{"formula": "Ba1 Sc2 Y1", "sg": "P4/mmm", "xc": "HSE03", "cell volume (4 atoms) [Å³]": 138.8}
{"formula": "Zr8C4N", "sg": "R-3m", "xc": "HISS", "cell volume (hexagonal axes, Z = 3) [Å³]": 607.5, "volume per atom [Å³]": 15.58}
{"formula": "Zr6CrSb2", "sg": "P-62m", "xc": "DFT (PBEsol)", "cell volume (Z = 1) [Å³]": 187.1, "volume per atom [Å³]": 20.79}
{"formula": "Y5P", "sg": "R-3m", "xc": "DFT (PBEsol)", "cell volume (hexagonal axes) [Å³]": 527.0, "number of formula units Z": 3}
{"formula": "AuCuGaAl", "sg": "Cmme", "xc": "DFT (r2SCAN)", "cell volume [Å³]": 253.1, "number of atoms in the cell": 16}
{"formula": "Cd1 Pb1 Se1 Te1", "sg": "R3m", "xc": "HSE06+D3", "cell volume (hexagonal axes, 12 atoms) [Å³]": 323.8, "volume per atom [Å³]": 26.98}
{"formula": "As1 Ba1 H1 Zn1", "sg": "P3m1", "xc": "DFT (r2SCAN)", "cell volume (Z = 1) [Å³]": 82.56, "volume per atom [Å³]": 20.64}
{"formula": "GeBr2", "sg": "P-3m1", "xc": "r²SCAN+D4", "cell volume (Z = 3) [Å³]": 267.2}
{"formula": "PdTe", "sg": "P63mc", "xc": "MS2", "remark": "doubtful: it relaxed to a cell whose proportions differ from the given one's by over 8%", "cell volume [Å³]": 98.27, "number of atoms in the cell": 4, "volume per atom [Å³]": 24.57}
{"formula": "C7H6N4Se", "sg": "P-1", "xc": "rVV10", "cell volume (Z = 2) [Å³]": 390.3, "volume per atom [Å³]": 10.84}
{"formula": "Co1 F4 Li1", "sg": "P2₁/c", "xc": "r²SCAN+U", "cell volume (12 atoms) [Å³]": 127.8}
{"formula": "As2 In4 S3", "sg": "P3m1", "xc": "r²SCAN+rVV10", "cell volume [Å³]": 233.8, "number of formula units Z": 1}
{"formula": "Ba1 Ge1 Sb1", "sg": "P6̄m2", "xc": "MS2", "cell volume [Å³]": 97.10, "number of formula units Z": 1, "volume per atom [Å³]": 32.37}
{"formula": "Co1 Ge2 Ni1", "sg": "Pmn2₁", "xc": "DFT (r2SCAN)", "cell volume [Å³]": 104.4, "number of atoms in the cell": 8}
{"formula": "CaCu2O4", "sg": "I41/a", "xc": "DFT (PBEsol)", "cell volume [Å³]": 304.8, "number of atoms in the cell": 28}
{"formula": "TaNbCN", "sg": "R3m", "xc": "PET-OMAD-S (machine-learned potential)", "cell volume (hexagonal axes) [Å³]": 129.7, "number of formula units Z": 3}
{"formula": "Cu3 Ni3 Ti2", "sg": "R32", "xc": "DFT (PBEsol)", "cell volume (hexagonal axes, 24 atoms) [Å³]": 288.9, "volume per atom [Å³]": 12.04}
{"formula": "Ag1 Cu1 Ge2", "sg": "P3̄m1", "xc": "DFT (PBEsol)", "cell volume [Å³]": 68.15, "number of atoms in the cell": 4}
{"formula": "S1 Se1 Si1", "sg": "Ima2", "xc": "r²SCAN+D4", "cell volume [Å³]": 321.8, "number of atoms in the cell": 12}
{"formula": "Hg1 S2 Sn1", "sg": "P3m1", "xc": "DFT (r2SCAN)", "remark": "doubtful: it relaxed to a cell whose proportions differ from the given one's by over 8%", "cell volume [Å³]": 112.3, "number of formula units Z": 1}
{"formula": "Li5 Ni1 Ti2", "sg": "I4/mmm", "xc": "DFT (PBEsol)", "cell volume (16 atoms) [Å³]": 236.2}
{"formula": "Mg2Cu3SbO6", "sg": "R-3c", "xc": "DFT (PBEsol)", "cell volume (hexagonal axes, 72 atoms) [Å³]": 855.4, "volume per atom [Å³]": 11.88}
{"formula": "Sr3BrCl5", "sg": "C2/m", "xc": "r²SCAN+rVV10", "cell volume (Z = 4) [Å³]": 1215}
{"formula": "Br2 I2 Nb1", "sg": "Immm", "xc": "r²SCAN+rVV10", "cell volume (Z = 4) [Å³]": 651.4}